Simulation summary

We ran r²SCAN on Lu<sub>3</sub>Ca<sub>2</sub>N<sub>4</sub> (#166) and found that its magnetic moment is 0.00 μB/formula unit.

We ran r2SCAN+D4 on NbBi<sub>2</sub>O<sub>5</sub>Cl (#2) and found that its magnetic moment is 0.00 μB/formula unit.